First-principles data

Task: estimate the r2SCAN+U result for Cs$_3$F$_9$K$_2$Np (No. 164).
Answer: E$_{VBM}$ − E$_{VBM}$(opposite spin) 0.82 eV and opposite-spin conduction band edge above the CBM 0.24 eV

Q: What does HSE06 hybrid DFT give for O 1s core electrons in B-type Gd$_2$O$_3$?
A: The BE relative to the VBM is 526.03 eV.